Simulation summary

compound  symmetry  theory  γ (r2SCAN, with SOC correction if any) [mJ/(mol K²)]  superconducting transition temperature from anisotropic Eliashberg theory in r2SCAN, including any correction for spin-orbit coupling [K]  λe-ph  r2SCAN-based isotropic Migdal–Eliashberg critical temperature corrected for spin-orbit interaction where applicable [K]  clean-limit London penetration depth (r2SCAN, with any spin-orbit correction) [nm]  coherence length ξ of the defect-free superconductor from r2SCAN, with any correction for spin-orbit interaction [nm]
WRh3  P6_3/mmc, no. 194  Eliashberg theory (on r²SCAN's linear response, with PBEsol's spin-orbit correction)  10.36  0.6  0.41  0.5  53  756